Computed values

triclinic RbCdYBrCl5 in No. 1 was studied in PET-MAD-S 1.6 (machine-learned potential), where its unit cell volume equals 303.7 Å³, its number of formula units Z equals 1 and its volume per atom equals 33.74 Å³.
Pb4SnS4Se in R-3m was studied in PET-MAD-S 1.6 (machine-learned potential), where its unit cell volume (hexagonal axes, Z = 3) equals 807.4 Å³ and its volume per atom equals 26.91 Å³.
monoclinic Sc2Ti2O7 in No. 12 was studied in r²SCAN, where its unit cell volume equals 264.2 Å³ and its number of formula units Z equals 2.
Within vdW-DF-cx, rhombohedral PtZr2S3Se3 in No. 146 is found to have a unit cell volume (hexagonal axes, Z = 3) of 608.5 Å³ and a volume per atom of 22.54 Å³.
CrRh3O6 in R3 was studied in r²SCAN, where its unit cell volume (hexagonal axes) equals 310.8 Å³ and its number of formula units Z equals 3.
Within PET-OMat-S (machine-learned potential), monoclinic Ti4TaWAl6 in No. 12 is found to have a unit cell volume (Z = 2) of 386.6 Å³ and a volume per atom of 16.11 Å³.
Within r2SCAN+rVV10, tetragonal TlInSb2 in No. 122 is found to have a unit cell volume of 572.6 Å³ and a number of atoms in the cell of 16.
Within r²SCAN, hexagonal Ge3C in No. 186 is found to have a unit cell volume (8 atoms) of 137.1 Å³.
Ta4NbWC2N4 in Imm2 was studied in LDA, where its unit cell volume (Z = 2) equals 267.4 Å³.
Within r2SCAN+rVV10, hexagonal CaNi2Ga in No. 194 is found to have a unit cell volume (8 atoms) of 140.2 Å³.
orthorhombic HfPdSi in No. 62 was studied in r²SCAN, where its unit cell volume equals 192.2 Å³, its number of atoms in the cell equals 12 and its volume per atom equals 16.02 Å³.
rhombohedral Sc8Hf6N9 in No. 160 was studied in r²SCAN, where its unit cell volume (hexagonal axes, 69 atoms) equals 958.4 Å³.
Within r2SCAN+rVV10, rhombohedral K3Cu3Sb2 in No. 166 is found to have a unit cell volume (hexagonal axes, Z = 3) of 656.4 Å³.
rhombohedral HfZrNbN2 in No. 160 was studied in HSE06, where its unit cell volume (hexagonal axes, Z = 3) equals 200.6 Å³.
Within PBEsol, tetragonal NpAu2Ge2 in No. 139 (remark: not the ground state) is found to have a unit cell volume of 192.0 Å³ and a number of formula units Z of 2.
monoclinic Br2O5 in No. 14 was studied in r2SCAN+rVV10, where its unit cell volume equals 440.2 Å³ and its number of atoms in the cell equals 28.
tetragonal MgCd5Ir4Ag2 in No. 139 was studied in PBEsol, where its unit cell volume equals 396.7 Å³ and its number of formula units Z equals 2.
hexagonal Ag6InBi in No. 187 was studied in r²SCAN, where its unit cell volume (8 atoms) equals 156.1 Å³.
Within r²SCAN, rhombohedral Ga2AlB2N5 in No. 160 is found to have a unit cell volume (hexagonal axes) of 270.9 Å³ and a number of atoms in the cell of 30.
Within HSE03+SOC, tetragonal LuNi2Si2 in No. 139 is found to have a unit cell volume of 143.6 Å³ and a number of atoms in the cell of 10.
Within PET-MAD-S 1.6 (machine-learned potential), cubic CaH2 in No. 225 is found to have a unit cell volume (12 atoms) of 156.2 Å³.
monoclinic Ga4Al2N4SbP in No. 8 was studied in PBE, where its unit cell volume equals 399.2 Å³, its number of formula units Z equals 2 and its volume per atom equals 16.63 Å³.
Within r²SCAN, orthorhombic TaWSi4 in No. 65 is found to have a unit cell volume of 167.1 Å³ and a number of formula units Z of 2.
Within r2SCAN+rVV10, Rb3Ho3HfS8 in R-3m is found to have a unit cell volume (hexagonal axes) of 1235 Å³, a number of formula units Z of 3 and a volume per atom of 27.45 Å³.
Within r2SCAN+rVV10, orthorhombic Ba2HgTe3 in No. 63 is found to have a unit cell volume of 918.0 Å³ and a number of formula units Z of 4.
Within PBE, Co3NiSi8 in C2/m is found to have a unit cell volume (24 atoms) of 309.4 Å³.
monoclinic Cs3LaLu2S6 in No. 8 was studied in LDA, where its unit cell volume (Z = 2) equals 659.6 Å³.
Within r2SCAN+D3(BJ)-ATM+SOC, rhombohedral Mo2W5 in No. 166 is found to have a unit cell volume (hexagonal axes) of 330.9 Å³ and a number of atoms in the cell of 21.
orthorhombic CaPbTe2 in No. 65 was studied in r2SCANh+SOC, where its unit cell volume equals 269.1 Å³ and its number of formula units Z equals 2.
trigonal CaMg2Sb2 in No. 164 was studied in r²SCAN, where its unit cell volume (5 atoms) equals 142.6 Å³.
monoclinic NaN3 in No. 12 was studied in PBEsol, where its unit cell volume (Z = 2) equals 116.1 Å³.
tetragonal Ta3Nb2Rh in No. 123 was studied in r²SCAN, where its unit cell volume (Z = 1) equals 103.6 Å³ and its volume per atom equals 17.27 Å³.